First-principles data

Task: estimate the HSE06 result for electron carriers in lambda-praseodymium borate.
Answer: Seebeck coefficient α for a doping density of 1e+18/cm³ at 900 K -773 uV/K, Seebeck coefficient α for a doping density of 1e+19/cm³ at 900 K -575 uV/K, Seebeck coefficient α for a doping density of 1e+20/cm³ at 900 K -377 uV/K and Seebeck coefficient α for a doping density of 1e+21/cm³ at 900 K -183 uV/K

Q: What does HSE06+SOC give for electron carriers in MgBaS2 (Pmmn)?
A: The Seebeck coefficient α for a doping density of 1e+18/cm³ at 900 K is -550 uV/K, the Seebeck coefficient α for a doping density of 1e+19/cm³ at 900 K is -353 uV/K and the Seebeck coefficient α for a doping density of 1e+20/cm³ at 900 K is -169 uV/K.

Task: estimate the HSE06+SOC result for holes in Ca6Ge2O (Fm-3m).
Answer: Seebeck coefficient α for a doping density of 1e+18/cm³ at 900 K -254 uV/K, Seebeck coefficient α for a doping density of 1e+19/cm³ at 900 K 447 uV/K, Seebeck coefficient α for a doping density of 1e+20/cm³ at 900 K 387 uV/K and Seebeck coefficient α for a doping density of 1e+21/cm³ at 900 K 201 uV/K

Q: What does HSE06+SOC give for p-type conduction in ScY3O6 (Ia-3) (remark: The holes are so heavy that they may hop rather than move in bands, which the calculation assumes)?
A: The Seebeck coefficient α for a doping density of 1e+18/cm³ at 900 K is 837 uV/K, the Seebeck coefficient α for a doping density of 1e+19/cm³ at 900 K is 638 uV/K, the Seebeck coefficient α for a doping density of 1e+20/cm³ at 900 K is 440 uV/K and the Seebeck coefficient α for a doping density of 1e+21/cm³ at 900 K is 241 uV/K.

Task: estimate the HSE06+SOC result for electron carriers in hafnium nitride iodide (HfNI) (R-3m).
Answer: Seebeck coefficient α for a doping density of 1e+18/cm³ at 900 K -679 uV/K, Seebeck coefficient α for a doping density of 1e+19/cm³ at 900 K -484 uV/K, Seebeck coefficient α for a doping density of 1e+20/cm³ at 900 K -286 uV/K and Seebeck coefficient α for a doping density of 1e+21/cm³ at 900 K -94 uV/K

Q: What does HSE06+SOC give for electrons in CaS3O10 (P21/c)?
A: The Seebeck coefficient α for a doping density of 1e+18/cm³ at 900 K is -627 uV/K, the Seebeck coefficient α for a doping density of 1e+19/cm³ at 900 K is -429 uV/K, the Seebeck coefficient α for a doping density of 1e+20/cm³ at 900 K is -235 uV/K and the Seebeck coefficient α for a doping density of 1e+21/cm³ at 900 K is -62 uV/K.

Q: What does r2SCAN+SOC give for electrons in CdZnS2 (Pna21)?
A: The Seebeck coefficient α for a doping density of 1e+18/cm³ at 900 K is -422 uV/K, the Seebeck coefficient α for a doping density of 1e+19/cm³ at 900 K is -231 uV/K and the Seebeck coefficient α for a doping density of 1e+20/cm³ at 900 K is -84 uV/K.

Task: estimate the r2SCAN+SOC result for electron carriers in TeSeO (P2_1/m).
Answer: Seebeck coefficient α for a doping density of 1e+18/cm³ at 900 K -639 uV/K, Seebeck coefficient α for a doping density of 1e+19/cm³ at 900 K -442 uV/K, Seebeck coefficient α for a doping density of 1e+20/cm³ at 900 K -256 uV/K and Seebeck coefficient α for a doping density of 1e+21/cm³ at 900 K -122 uV/K

Task: estimate the r2SCAN+SOC result for holes in LiBa2Si3 (Fddd) (remark: The undoped crystal's own electrons and holes change the coefficient by 10 μV/K or more up to 10¹⁹ per cm³ at 300 K, up to 10²⁰ at 600 K and up to 10²¹ at 900 K, and the second set's often at heavier doping and lower temperature too. Those values, of which some even have their sign reversed, hang on the gap, and on giving electrons and holes the same relaxation time. r2SCAN usually makes a gap too narrow. HSE06 gives these bands a gap of 0.34 eV).
Answer: Seebeck coefficient α for a doping density of 1e+18/cm³ at 900 K -69 uV/K, Seebeck coefficient α for a doping density of 1e+19/cm³ at 900 K -62 uV/K, Seebeck coefficient α for a doping density of 1e+20/cm³ at 900 K 15 uV/K and Seebeck coefficient α for a doping density of 1e+21/cm³ at 900 K 110 uV/K

Task: estimate the HSE06+SOC result for holes in CaSn(PO4)2 (C2/m).
Answer: Seebeck coefficient α for a doping density of 1e+18/cm³ at 900 K 776 uV/K, Seebeck coefficient α for a doping density of 1e+19/cm³ at 900 K 577 uV/K, Seebeck coefficient α for a doping density of 1e+20/cm³ at 900 K 379 uV/K and Seebeck coefficient α for a doping density of 1e+21/cm³ at 900 K 180 uV/K

Task: estimate the HSE06+SOC result for holes in SiTe2 (P21/c).
Answer: Seebeck coefficient α for a doping density of 1e+18/cm³ at 900 K 620 uV/K, Seebeck coefficient α for a doping density of 1e+19/cm³ at 900 K 431 uV/K, Seebeck coefficient α for a doping density of 1e+20/cm³ at 900 K 252 uV/K and Seebeck coefficient α for a doping density of 1e+21/cm³ at 900 K 118 uV/K

Task: estimate the HSE06+SOC result for holes in NbRhGe (Pnma).
Answer: Seebeck coefficient α for a doping density of 1e+18/cm³ at 900 K 15 uV/K, Seebeck coefficient α for a doping density of 1e+19/cm³ at 900 K 15 uV/K, Seebeck coefficient α for a doping density of 1e+20/cm³ at 900 K 17 uV/K and Seebeck coefficient α for a doping density of 1e+21/cm³ at 900 K 34 uV/K